Calculated properties

Q: What does r²SCAN+rVV10 give for rhombohedral MgTiO3(10-14) grown on cubic BaSnO3(110)?
A: The work of separation (WoS) is 1.77 J/m2, the shortest distance across the interface is 1.87 Å and the dipole potential step across the interface is 0.741 eV.

Task: estimate the r²SCAN+rVV10 result for hexagonal C(0001) grown on triclinic Mg2V2O7(001) (remark: this method failed a lab check: work of separation).
Answer: work of separation (WoS) 0.278 J/m2

Q: What does r²SCAN give for MoRh2Zn in P4/mmm?
A: The bulk elastic modulus is 233 GPa.

Task: estimate the r²SCAN+D3(BJ) result for Cu2HOCl in P4mm.
Answer: formation enthalpy -0.51 eV/atom

Task: estimate the r²SCAN with HSE06 band edges result for a Se-on-Ga antisite defect in defect chalcopyrite ZnGa2Se4 (site 2b, x/a = 0, y/b = 0, z/c = 0.5) (remark: further charges may be stable).
Answer: N_unpaired (q = +1) 0.00, N_unpaired (q = 0) 1, N_unpaired (q = -1) 0.00 and N_unpaired (q = -3) 0.00

Task: estimate the r²SCAN result for Sm2Fe17H3 in R-3m.
Answer: N(E_F) 0.49 per eV per atom

Q: What does HSE06 + SOC give for conduction-band electrons in InS in I4/mmm?
A: The 300 K Seebeck coefficient when doped to 1e+18 carriers per cubic centimeter is -467 uV/K, the 300 K Seebeck coefficient when doped to 1e+19 carriers per cubic centimeter is -273 uV/K, the 300 K Seebeck coefficient when doped to 1e+20 carriers per cubic centimeter is -107 uV/K and the 300 K Seebeck coefficient when doped to 1e+21 carriers per cubic centimeter is -26 uV/K.

Task: estimate the r²SCAN+rVV10 result for SiCNO glass (atomic ratio Si:C:N:O = 65:8:18:9, density 2.671 g/cm³) (remark: a learned potential made the glass).
Answer: minimum thermal conductivity κ_min at 300 K from the Cahill model 1.3 W/(m·K), high-temperature limit of the Cahill-Pohl minimum thermal conductivity 1.7 W/(m·K), longitudinal elastic wave speed 8.49 km/s and transverse speed of sound 4.98 km/s

Q: What does DSH give for BaPb3S4 in Cmmm (uniaxially strained by +1.6% along [010])?
A: The calculated lowest direct bandgap is 1.508 eV.

Q: What does N12 give for a neutral Ti vacancy (site 3 of 3) in Ti5TaAl2C4 in P-3m1 (48-atom cell, from the pure elements) (remark: doubtful: it includes the strain energy of another functional's geometry)?
A: The energy of formation is 7.91 eV.

Task: estimate the HSE06 result for CaRhO6Br in P312.
Answer: calculated lowest direct bandgap 2.171 eV

Q: What does r²SCAN give for Sc2VPt9 in P4/mmm?
A: The C11 is 336 GPa, the C12 is 180 GPa, the C13 is 177 GPa, the C33 is 333 GPa, the C44 is 123 GPa and the C66 is 126 GPa.

Q: What does r²SCAN give for MgHfFe4 in F-43m?
A: The magnetic moment at the Mg site is -0.17 μ_B, the magnetic moment at the Hf site is -0.63 μ_B and the magnetic moment at the Fe site is 2.49 μ_B.

Task: estimate the r²SCAN+rVV10 with HSE06 band edges result for the orthorhombic YCuS2(100)/chalcopyrite-type CuPN2(110) heterointerface.
Answer: valence-band offset (film minus the substrate) 0.53 eV and conduction-band offset (film minus the substrate) -0.11 eV

Q: What does r²SCAN+U give for gamma-MnO2 in C2/m (temperature: 300 K)?
A: The median free path ℓ of the phonons that carry heat is 98 nm, the median velocity of the phonons responsible for heat conduction is 4.5 km/s and the κ-weighted median phonon relaxation time is 20 ps.

Task: estimate the r²SCAN+U result for NbVO4 in I41/a.
Answer: Nb–O nearest-neighbor distance 1.93 Å and V–O nearest-neighbor distance 2.00 Å

Q: What does r²SCAN+rVV10 shifted to the HSE06 gap give for Cs2Li2CdCl6 in C2/m?
A: The threshold energy for direct absorption of 1 per micrometer is 5.68 eV, the calculated absorption onset energy minus bandgap is 0.42 eV, the threshold energy for direct absorption of 10 per micrometer is 6.35 eV, the α at 589 nm (direct transitions only) is 0.00 per μm and the ideal solar conversion efficiency of a 0.5 micron thick PV cell without phonon-assisted absorption is 0.0 %.

Q: What does r²SCAN give for the (100) face of Zr3TaC4 in Pm-3m (top layer Zr2C2, then ZrTaC2)?
A: The vacuum work function is 3.38 eV.

Task: estimate the r²SCAN with HSE06 band edges result for Ru replacing Si in 3C-SiC in F-43m (growth conditions most conducive to defect formation).
Answer: energy of formation for net charge +2 with the electron chemical potential at the VBM 2.78 eV, energy of formation for net charge +1 with the electron chemical potential at the VBM 3.15 eV, energy of formation for net charge 0 with the electron chemical potential at the VBM 4.19 eV and energy of formation for net charge -1 with the electron chemical potential at the VBM 6.96 eV

Task: estimate the r²SCAN result for Y2CuAuAl6 in P4mm.
Answer: plasma energy ħω_p along a 4.7 eV and plasma frequency ω_p along c 3.4 eV

Task: estimate the HSE06+D3(BJ) result for PdPtSn2S8 in P-1.
Answer: mean atomic volume 19.6 Å3/atom

Task: estimate the r²SCAN result for BiGa2OF7 in Imm2 (remark: signs depend on the cell's orientation).
Answer: SHG coefficient d31 -0.92 pm/V, SHG coefficient d32 -0.89 pm/V and SHG coefficient d33 0.10 pm/V

Q: What does r²SCAN+rVV10 give for Mg2Cr3MoTe8 in R-3m?
A: The net spin moment is 0.86 μB/atom.

Task: estimate the PBEsol result for orthorhombic perovskite LaGaO3 (+1.5% equibiaxial strain in (001)).
Answer: min. optical phonon freq. at Γ (imag. as negative) 82.92 1/cm, mean high-frequency relative permittivity 5.082 and directionally averaged long-wavelength refractive index 2.254